Computed values

Ga3LaO6 (Cmc2_1, orthorhombic) by r²SCAN+rVV10 → cell volume V (120 atoms) 1556 Å³
rock-salt LuTe (Fm-3m) by DFT (r2SCAN) → cell volume V 219.5 Å³, number of formula units Z 4, volume per atom 27.44 Å³